DFT results

At the r2SCAN meta-GGA level, Ag6Cr2O9 in #164 shows a net magnetization of 0.00 Bohr magnetons per atom. At the HSE06 hybrid DFT level, LuBO3 in #146 shows a calculated smallest direct gap of 6.01 eV. According to r2SCAN+U+rVV10, Rb2LiMoCl6 in #146 (remark: the magnetic order is undecided) has a net magnetization of 0.10 Bohr magnetons per atom. According to r2SCAN meta-GGA, RbPtH in #63 has a crystal density of 6.51 g cm⁻³ and a cohesive energy of 3.24 eV/atom.